Calculated properties

We ran GGA-PBEsol on Co4PdSc5 (P4/mmm) (-3% biaxial strain parallel to (001), zero out-of-plane strain) (remark: doubtful) and found that its strain-induced change in total energy is 27.32 meV per atom. We ran r²SCAN on AlBGa2P4 (R3m) (-1.5% (11-20) biaxial strain) and found that its strain-induced change in total energy is 5.738 meV per atom and its average in-plane normal stress (+ tensile, − compressive) is -3.422 GPa. We ran optB86b-vdW on AsIrTe (Pmn2_1) (+1% (100) biaxial strain) and found that its strain-induced change in total energy is 3.180 meV per atom and its average in-plane normal stress (+ tensile, − compressive) is 2.464 GPa. When akimotoite (MgSiO3) (R-3) (-1.5% uniaxial strain along [1-100]) is calculated with r²SCAN, the strain-induced change in total energy is 2.459 meV per atom and the σ_uniaxial (tensile > 0) is -6.024 GPa. We ran PET-OMAD-S (machine-learned potential) on BiPtTe (Pmn2_1) (+0.8% uniaxial deformation along [001]) and found that its strain-induced change in total energy is 0.312 meV per atom and its σ_uniaxial (tensile > 0) is 0.525 GPa. We ran SCAN+rVV10 on 4H-tin disulfide (P6_3mc) ([1-100]–[0001] shear strain: +1.12%) and found that its strain-induced change in total energy is 0.037 meV per atom and its shearing stress is 0.062 GPa. We ran r2SCAN+rVV10 on HfNbS3Te (P3m1) (+0.75% uniaxial deformation along [1-100]) and found that its strain-induced change in total energy is 0.456 meV per atom and its σ_uniaxial (tensile > 0) is 0.912 GPa. When N4WZn3 (I-42m) (-3% biaxial strain parallel to (100), zero out-of-plane strain) is calculated with PET-OMat-S (machine-learned potential), the strain-induced change in total energy is 22.79 meV per atom and the average in-plane normal stress (+ tensile, − compressive) is -10.33 GPa. We ran SevenNet-l3i5 (machine-learned potential) on rock-salt YSe (Fm-3m) (-1.6% uniaxial strain along [001]) and found that its strain-induced change in total energy is 3.461 meV per atom and its σ_uniaxial (tensile > 0) is -2.950 GPa. We ran SevenNet-0 (machine-learned potential) on Y2FeAu (P4/mmm) (+1.5% biaxial strain in the (001) plane, other dimensions held) and found that its strain-induced change in total energy is 3.931 meV per atom and its average in-plane normal stress (+ tensile, − compressive) is 1.832 GPa. When SiSn (P63mc) (-1% biaxial strain in the (0001) plane) is calculated with PET-OMAD-S (machine-learned potential), the strain-induced change in total energy is 2.056 meV per atom and the average in-plane normal stress (+ tensile, − compressive) is -1.242 GPa. We ran vdW-DF2 on Cd5S2Se3 (R3m) (-1% (0001) biaxial strain) and found that its strain-induced change in total energy is 1.608 meV per atom and its average in-plane normal stress (+ tensile, − compressive) is -0.723 GPa. When HLi3Se (Pm-3m) (-0.5% (111) biaxial strain) is calculated with GGA-PBEsol, the strain-induced change in total energy is 0.304 meV per atom and the average in-plane normal stress (+ tensile, − compressive) is -0.550 GPa. When W2B (ditungsten boride) (I4/mcm) (uniaxial [001] strain of -2.25%, laterally clamped) is calculated with MACE-MPA-0 (machine-learned potential), the strain-induced change in total energy is 10.45 meV per atom and the σ_uniaxial (tensile > 0) is -12.62 GPa. We ran SevenNet-l3i5 (machine-learned potential) on Co4NiSc5 (P4/mmm) (+1.6% uniaxial deformation along [100]) and found that its strain-induced change in total energy is 1.305 meV per atom and its σ_uniaxial (tensile > 0) is 1.690 GPa. When BrI (Cmcm) (-3% (001) biaxial strain) is calculated with r2SCAN+D3(BJ), the strain-induced change in total energy is 2.537 meV per atom and the average in-plane normal stress (+ tensile, − compressive) is -0.360 GPa.